DFT results

- InTe (R3m), I on Te's site, site 3a at 0 0 0.49: r2SCAN+rVV10 with HSE06 band edges (-/+) charge transition level above the VBM 0.68 eV, (-/+) charge transition level below the CBM 0.34 eV
- Zn(NH3)CO3 (No. 33), point defect Li_{Zn}: r2SCAN+rVV10 with HSE06 band edges (remark: further charges may be stable) (-/0) charge transition level above the VBM 2.16 eV, (-/0) charge transition level below the CBM 3.64 eV
- Sc3Ga5O12 (Ia-3d), interstitial Ga: DD-RSH-CAM (+/3+) charge transition level above the VBM 5.03 eV, (+/3+) charge transition level below the CBM 1.71 eV
- stannite-type copper zinc germanium selenide, point defect Ge_{Zn}: r2SCAN with HSE06 band edges (remark: further charges may be stable) (+/2+) charge transition level above the VBM 0.20 eV, (+/2+) charge transition level below the CBM 0.60 eV, (0/+) charge transition level above the VBM 0.43 eV, (0/+) charge transition level below the CBM 0.37 eV
- a-SiN1.333, point defect Mn_{Si}, site-averaged: HSE06 hybrid DFT (remark: this method failed its lab check in oxides; a learned potential made the glass) (0/+) charge transition level above the VBM 0.27 eV, (0/+) charge transition level below the CBM 3.94 eV, (-/0) charge transition level above the VBM 1.12 eV, (-/0) charge transition level below the CBM 3.09 eV, (2-/-) charge transition level above the VBM 2.40 eV, (2-/-) charge transition level below the CBM 1.81 eV
- wurtzite-derived Mg2SbN3 (No. 36), point defect Al_{Mg}: r2SCAN with HSE06 band edges (0/+) charge transition level above the VBM 2.66 eV, (0/+) charge transition level below the CBM 0.04 eV
- ThNBr (P4/nmm), N vacancy: r2SCAN+rVV10 with HSE06 band edges (remark: further charges may be stable) (2+/3+) charge transition level above the VBM 1.26 eV, (2+/3+) charge transition level below the CBM 2.36 eV, (+/2+) charge transition level above the VBM 2.18 eV, (+/2+) charge transition level below the CBM 1.45 eV
- garnet-type Ca3Zn3Te2O12, point defect Li_{Zn}: HSE06 hybrid DFT (remark: further charges may be stable) (0/+) charge transition level above the VBM 0.51 eV, (0/+) charge transition level below the CBM 3.72 eV, (-/0) charge transition level above the VBM 0.71 eV, (-/0) charge transition level below the CBM 3.52 eV